Calculated properties

When In2PSb (P3m1) is calculated with PBE, the cell volume is 125.1 Å³ and the number of formula units Z is 1.
We ran r2SCAN on HgLiNaF6 (P312) and found that its unit-cell volume (9 atoms) is 118.5 Å³ and its volume per atom is 13.16 Å³.
We ran PET-OMat-S (machine-learned potential) on InTi2Hf (P4/mmm) and found that its conventional cell volume (4 atoms) is 77.29 Å³.
We ran PBEsol on Na5Li3 (Im-3m) and found that its cell volume is 484.3 Å³ and its number of formula units Z is 2.
We ran LDA on CsGaSe2 (C2/c) and found that its volume of the unit cell (16 atoms) is 504.7 Å³.
We ran r2SCAN on ZnAu3Ag4 (C2/m) and found that its volume of the unit cell (Z = 2) is 271.5 Å³.
When PdRb2F6 (P6_3mc) is calculated with r2SCAN+rVV10, the cell volume V is 287.6 Å³ and the number of formula units Z is 2.
When Ta3Sc4N5 (P-3m1) is calculated with r2SCAN, the unit cell volume (12 atoms) is 148.9 Å³.
We ran HSE06 on Mo4Bi3AlN12 (C2) and found that its unit cell volume is 580.7 Å³ and its number of formula units Z is 2.
We ran HSE06+D3 on BiYTe3 (R3m) and found that its unit cell volume (hexagonal axes) is 480.5 Å³ and its number of formula units Z is 3.
We ran PBEsol on HgCs2Cl4 (Pnma) and found that its cell volume V is 996.0 Å³ and its number of formula units Z is 4.
We ran r2SCAN on Nb5Ta2B4C4 (Immm) and found that its unit cell volume (30 atoms) is 326.7 Å³.
We ran r2SCAN on HfY4N5 (I4/m) and found that its conventional cell volume (20 atoms) is 277.6 Å³.
We ran PBEsol on MgO2 (R-3m) and found that its cell volume V (hexagonal axes) is 90.38 Å³, its number of formula units Z is 3 and its volume per atom is 10.04 Å³.
We ran r2SCAN on CrCa3N3 (Cmcm) and found that its volume of the unit cell is 431.8 Å³ and its number of atoms in the cell is 28.
When AlInN2 (P3m1) is calculated with PBEsol, the cell volume is 103.0 Å³ and the number of formula units Z is 2.
When Ga2In2P2SbAs (P2) is calculated with r2SCAN, the unit cell volume is 205.3 Å³, the number of formula units Z is 1 and the volume per atom is 25.66 Å³.
When HfSe2 (Pnma) is calculated with r2SCAN, the volume of the conventional unit cell (12 atoms) is 250.1 Å³ and the volume per atom is 20.84 Å³.
We ran PBE on CdSb-type ZnSb and found that its cell volume is 409.0 Å³, its number of atoms in the cell is 16 and its volume per atom is 25.56 Å³.
We ran r2SCAN+rVV10 on C20H18O (P-1) and found that its volume of the conventional unit cell is 673.1 Å³ and its number of atoms in the cell is 78.
We ran Stillinger-Weber (force field) on Cd3S2Se (P3m1) and found that its cell volume V is 309.1 Å³, its number of atoms in the cell is 12 and its volume per atom is 25.76 Å³.
We ran PBE+D3(BJ) on Sn5S9Se (P3m1) and found that its volume of the unit cell is 342.3 Å³ and its number of formula units Z is 1.
When GaSc2Y2N5 (R3m) is calculated with PET-OMAD-S (machine-learned potential), the conventional cell volume (hexagonal axes) is 360.5 Å³, the number of atoms in the cell is 30 and the volume per atom is 12.02 Å³.
When Al5CuRh4 (P4/mmm) is calculated with PET-OMat-S (machine-learned potential), the volume of the unit cell is 134.9 Å³ and the number of atoms in the cell is 10.